DFT results

crystal	symmetry	theory	Cs–neighbour distance averaged over the 8 closest atoms [Å]
CsLiSnS2	C2/m	DFT (r2SCAN)	3.754